Computed values

CdPbSeTe (No. 160)
functional: PBE
volume of the unit cell (hexagonal axes): 350.6 Å³
number of atoms in the cell: 12
volume per atom: 29.22 Å³

MnCr₂V₃P₆O₂₄ (No. 1)
functional: r²SCAN+U
volume of the unit cell (36 atoms): 424.4 Å³

Hg₃ZnTeSe₃ (No. 8)
functional: PBEsol
volume of the unit cell (16 atoms): 453.9 Å³
volume per atom: 28.37 Å³

ZnCuZr₂ (No. 123)
functional: SevenNet-0 (machine-learned potential)
remark: doubtful: it relaxed to a cell whose proportions differ from the given one's by over 8%
volume of the unit cell: 72.29 Å³
number of formula units Z: 1